Cd2Hg2STe3 (Pmm2), P_{Te} center (site 1 of 3), substituted fraction x = 1/12 by HSE06 (remark: doubtful: a missing or small moment may come from starting with too little spin, or none) → calculated largest gap near EF 0.557 eV, calculated E_gap (HOMO-LUMO) 0.000 eV
Ba2AuP (R3m) by r2SCAN+rVV10 → electron effective mass m* 0.47 m0
Ba4Au3Ga (Pmm2) by r²SCAN → incompressibility 30 GPa
Na4MnSc3Te8 (R-3m) by r2SCAN+rVV10 → formation energy -1.22 eV/atom
Ca4Ag3Bi (R-3m), (10-11) facet, Ag-terminated, with Ca beneath by r²SCAN → workfunction 2.86 eV
La2AgN (Cmcm) by r²SCAN → 5d-projected local density of states at the Fermi level per eV per lanthanum atom 0.90, 4f-projected local density of states at the Fermi level per eV per lanthanum atom 0.11, 4d-projected local density of states at the Fermi level per eV per silver atom 0.037, 2p-projected local density of states at the Fermi level per eV per nitrogen atom 0.11
Heusler Ru2MnSi by r²SCAN → √⟨u²⟩ per Cartesian component for Ru at 0 K 0.031 Å, √⟨u²⟩ per Cartesian component for Mn at 0 K 0.036 Å, √⟨u²⟩ per Cartesian component for Si at 0 K 0.046 Å
Cu2PtCl6 (R-3) by r2SCAN+rVV10 shifted to the HSE06 gap → refractive index perpendicular to the c axis at 589 nm 5.21, refractive index along the c axis at 589 nm 3.32
monoclinic MgB12C2, n-type carriers by r2SCAN+SOC → Seebeck coefficient α for a doping density of 1e+18/cm³ at 900 K -637 μV/K, Seebeck coefficient α for a doping density of 1e+19/cm³ at 900 K -441 μV/K, Seebeck coefficient α for a doping density of 1e+20/cm³ at 900 K -263 μV/K, Seebeck coefficient α for a doping density of 1e+21/cm³ at 900 K -122 μV/K
Sc2PSe (Pmmn) by vdW-DF3-opt1 → N(E) within ~0.2 eV of EF 0.350 states/eV per atom
Ga2AlAs3 (P3m1), +1.2% biaxial strain in the (0001) plane by r²SCAN → minimum optical phonon frequency ω_min at the Γ point (imaginary modes negative) 40.73 1/cm
iron oxyfluoride (Pmn21), 600 K by r2SCAN+U → phonon frequency below which 50% of the heat is carried for a grain size of 100 nm 124 1/cm, phonon frequency below which 90% of the heat is carried for a grain size of 100 nm 378 1/cm
Np6PuO12 (R-3) by r²SCAN → N(EF) including spin-orbit coupling 0.67 per eV per atom
CsPbGaF6 (P312) by r²SCAN → formation energy -2.82 eV/atom
Tl2PrSmS4 (P2/m) by r2SCAN+rVV10 → thallium 6s occupation number per atom 1.9, VBM-referenced center of mass of the occupied Tl 6s partial DOS -4.48 eV, thallium 6p occupation number per atom 0.9, praseodymium 5d occupation number per atom 1.8, samarium 5d occupation number per atom 1.8, sulfur 3p occupation number per atom 4.7
luzonite-type In3GaAs4 (P-43m), O on As's site by HSE06 → trap level Et − Ev (+/0) 0.58 eV, trap depth Ec − Et (+/0) 0.00 eV
CaCu2Si (R3m) by r²SCAN → L* value 77, a* (CIELAB colour) 1, yellowness (b*) 16, CIELAB chroma C* 16
Zn2SeS (P-4m2) by r²SCAN → electron Fröhlich coupling constant 0.459, electron polaron stabilization energy 17 meV, electron polaron effective mass 0.18 m0, valence-band Fröhlich constant 0.897, polaron binding energy Ep (holes) 33 meV, m_pol (holes) 0.68 m0
Li2CuRhO4 (P2/m) by r2SCAN+U → minimum Cu–O interatomic distance 1.94 Å, minimum Rh–O interatomic distance 2.01 Å, minimum Li–O interatomic distance 2.02 Å
PbSn3Te4 (Pm-3m) by r2SCAN+rVV10 → incompressibility 46 GPa
SrLaAgSi3 (Fmmm) by r²SCAN → average volume per atom 23.1 Å³ per atom
YZrTaO6 (P42nm), using the ScZrTaO6 cell parameters by PBEsol (remark: without LO-TO splitting) → highest phonon wavenumber at q = 0 (without LO–TO splitting) 879 1/cm
SrLaCuTe2Se (Cmcm) by r2SCAN+rVV10 → DOS effective mass md* of the conduction band 0.67 m0, effective density of states in the conduction band at 300 K 1.4e+19 cm^-3, gap to the next-higher conduction band 0.33 eV, hole effective mass mh* 0.92 m0, valence-band density-of-states effective mass 1.0 m0, NV (300 K) 2.5e+19 cm^-3
K3(SeO4)F (I4/mcm), electrons by HSE06+SOC → Seebeck coefficient α for a doping density of 1e+18/cm³ at 600 K -517 μV/K, Seebeck coefficient α for a doping density of 1e+19/cm³ at 600 K -321 μV/K, Seebeck coefficient α for a doping density of 1e+20/cm³ at 600 K -143 μV/K